First-principles data

ThMn12-type titanium dodecaberyllide
functional: r2SCAN
net magnetic moment: 0.00 μB per formula unit

Ac6AsS5 (P-3m1, #164)
functional: r2SCAN
net magnetic moment: 0.00 μB per formula unit

MgSnAsP (Cc)
functional: HSE06
net magnetic moment: 0.00 μB per formula unit

tungsten(IV) oxide (Pbcn, #60)
functional: r2SCAN
net magnetic moment: 0.00 μB per formula unit